First-principles data

body-centered cubic Ra(110)/cubic LaP(100) stack by r2SCAN+rVV10 => shortest nearest-neighbor distance across the interface 3.26 angstrom, interface dipole (ID) -1.02 eV
zinc silicon phosphide (ZnSiP<sub>2</sub>) in No. 33 by DFT-r2SCAN => ΔE<sub>f</sub> -0.40 eV per atom; vs expt.: ZnSiP2 (I-42d): formation enthalpy = -123.9 kJ/mol, or -0.321 eV/atom
O12 S3 Ti1 Zn1 in No. 161 by DFT-r2SCAN => effective mass of electrons 5.00 m0
Mg1 Rh1 Sn3 in No. 12 by DFT-r2SCAN => hyperbolic window width 0.00 eV, average interband dielectric loss factor ε″ over the 800–2500 nm band 45
Fe2Ni8Rh in C2/m by r2SCAN + SOC => spin magnetization 1.19 T
Br8 Cs2 Ge3 in No. 12 by r2SCAN + SOC => valence-band spin splitting Δ<sub>v</sub> 0.00 meV, VB spin-splitting coefficient α 0.00 eV Å, SOC-induced conduction-band spin splitting 0.00 meV, k-linear conduction-band spin-splitting coefficient 0.00 eV Å
SrCaSi in F-43m by DFT-HSE06 => calculated direct gap E<sub>g</sub>^dir 0.91 eV, calculated electronic band gap E<sub>g</sub> with SOC included 0.89 eV
thallium indium disulfide (TlInS<sub>2</sub>) in No. 166 by HSE06 + SOC => carrier concentration n = p in the undoped material at 600 K 5.7e+14 cm⁻³, carrier concentration n = p in the undoped material at 900 K 5.3e+16 cm⁻³
BN in F-43m, C on B's site next to a vacancy of B by DFT-r2SCAN (remark: v_B(-3) may not be converged) => binding energy E<sub>b</sub> (C<sub>B</sub><sup>•</sup> + Va<sub>B</sub>′′′ -> (C<sub>B</sub>-Va<sub>B</sub>)′′, positive means attraction) 2.34 eV
ordered Cd<sub>0.75</sub>Zn<sub>0.25</sub>Se in No. 215, native Se interstitial (Se<sub>i</sub>), in the growth that favours it most by r2SCAN+rVV10 with HSE06 band edges => formation energy with the Fermi level at midgap 1.54 eV
(001)-oriented O5 Pr2 Ti1 surface in No. 62, top layer O, then Pr, from the bulk band edges by DFT-HSE06 (remark: 4f levels left out) => surface ionization potential 6.20 eV
Al2 Co2 Ti1 in No. 139, at 2 GPa by DFT-PBEsol => lowest optical phonon frequency at Γ (imaginary shown as negative) 165.8 cm^-1
Hf2 In1 Pt2 in No. 127 by DFT-r2SCAN => electric field gradient V<sub>zz</sub> at In 7.46 ×10²¹ V/m², indium electric field gradient (EFG) asymmetry parameter 0.00
Al4 N1 Sb3 in No. 38, at 4 GPa by DFT-PBEsol => density of states N(E) averaged over approximately E<sub>F</sub> ± 0.2 eV 0.273 states/eV per atom
Ga1 Mg1 Pd1 in No. 187 by DFT-r2SCAN => hyperbolic window width 0.00 eV, average interband dielectric loss factor ε″ over the 800–2500 nm band 30
Ta2NiGa3 in P63/mmc by DFT-r2SCAN => electric field gradient V<sub>zz</sub> at Ta -5.81 ×10²¹ V/m², tantalum electric field gradient (EFG) asymmetry parameter 0.00, magnitude of the Ta quadrupole coupling constant 446 MHz, Ta NQR frequency ν<sub>NQR</sub> (highest line) 95.5 MHz, electric field gradient V<sub>zz</sub> at Ni 1.56 ×10²¹ V/m², nickel electric field gradient (EFG) asymmetry parameter 0.00
melt-quenched amorphous Li<sub>2</sub>O-doped GeO<sub>2</sub> (5 mol% Li<sub>2</sub>O) by r2SCAN+rVV10 (remark: a learned potential made the glass; the cells have voids) => constant-volume specific heat (harmonic approximation, 100 K) 0.228 J g⁻¹ K⁻¹, constant-volume specific heat (harmonic approximation, 150 K) 0.330 J g⁻¹ K⁻¹, constant-volume specific heat (harmonic approximation, 200 K) 0.409 J g⁻¹ K⁻¹, constant-volume specific heat (harmonic approximation, 250 K) 0.472 J g⁻¹ K⁻¹, constant-volume specific heat (harmonic approximation, 300 K) 0.522 J g⁻¹ K⁻¹, constant-volume specific heat (harmonic approximation, 400 K) 0.592 J g⁻¹ K⁻¹
Cu2 Ga1 Se3 in No. 9 by DFT-r2SCAN => Cu 3d orbital occupancy per atom 9.7, copper 3d band centre (filled states only, Fermi level at zero) -2.20 eV, Ga 4s orbital occupancy per atom 1.1, gallium 4s band centre (filled states only, Fermi level at zero) -7.55 eV, Ga 4p orbital occupancy per atom 1.7, Se 4p orbital occupancy per atom 4.7
In2 Mg1 N2 in No. 166 by DFT-r2SCAN => shear modulus 63.1 GPa, Young's modulus E 160 GPa, Poisson's coefficient ν 0.27, calculated density 6.43 g/cc, modulus of hydrostatic compression 115 GPa, universal anisotropy index A^U 0.57
Hf2 Ni1 Zr1 in No. 123 by DFT-PBEsol (remark: doubtful) => EPC constant λ 0.538
SrLu2S2H4 in I4/mmm by DFT-r2SCAN => ΔE<sub>f</sub> -1.28 eV per atom
CaLaTi2O6 in Pc by r2SCAN+U shifted to the HSE06 gap => calculated excess of the optical onset over the energy gap 0.38 eV, threshold energy for direct absorption of 10 per micrometer 1.39 eV, theoretical maximum power conversion efficiency of a 0.5 μm thick solar cell from direct absorption 19.0 %
GdGa<sub>x</sub>Sc<sub>1−x</sub>O<sub>3</sub> (x = 0.75) in No. 62, randomly mixed alloy by DFT-r2SCAN => V/N 11.6 Å3/atom
Al1 Ga2 Pd1 Pt2 Ti3 in No. 38 by DFT-HSE06 => V/N 15.4 Å3/atom
Pt1 Se6 Sn1 Ti1 in No. 8 by DD-RSH-CAM => calculated minimum direct band gap 1.147 eV
Ge2 O6 Sn1 in No. 136, temperature: 900, bands: hse06, carriers: holes, doping: 19 by r2SCAN's bands fitted to HSE06's (with spin-orbit coupling) => SOC-included HSE06 gap of the input bands 3.31 eV
Ag4 F14 Fe3 K1 in No. 166 by DFT-r2SCAN => ΔE<sub>f</sub> -2.14 eV per atom
cobalt diphosphide (CoP<sub>2</sub>) in No. 14 by DFT-r2SCAN => shear modulus 138 GPa, Young's modulus E 328 GPa, Poisson's coefficient ν 0.19, calculated density 5.18 g/cc, modulus of hydrostatic compression 174 GPa, universal anisotropy index A^U 0.69; vs expt.: density = 5.08 g/cm³ (monoclinic, 300 K)
Br1 Cl4 Cu1 in No. 15 by DFT-HSE06 => largest unsigned sphere-projected magnetic moment among copper sites 0.82 Bohr magnetons, largest unsigned sphere-projected magnetic moment among chlorine sites 0.29 Bohr magnetons
(100)-oriented Ge1 N2 Sr2 surface in No. 64, top layer Ge1 N2 Sr2, then Ge1 N2 Sr2 by DFT-r2SCAN => outward displacement of the outermost Sr atoms relative to the slab centre -0.03 angstrom, outward displacement of the outermost N atoms relative to the slab centre -0.10 angstrom, outward displacement of the outermost Ge atoms relative to the slab centre 0.13 angstrom
Tl2HgSnTe4 in I-42m, holes by HSE06 + SOC => maximum PF/τ at 600 K with a Seebeck coefficient of at least 100 μV/K in magnitude 7.7 ×10¹⁰ W/(m K² s), maximum PF/τ at 900 K with a Seebeck coefficient of at least 100 μV/K in magnitude 14 ×10¹⁰ W/(m K² s)
Ba2 Bi4 In2 Sn1 in No. 12 by r2SCAN+rVV10 => optical absorption per unit volume of a small spherical particle in water between 400 and 700 nm 13 μm²/μm³, optical absorption per unit volume of a small spherical particle in water between 700 and 1350 nm 4.7 μm²/μm³